First-principles data

1. perfluoropentacene (space group P2₁/c, #14): HSE06+D3 shortest F–neighbor distance in the first coordination shell 1.326 Å, maximum first-shell bond length around fluorine 1.337 Å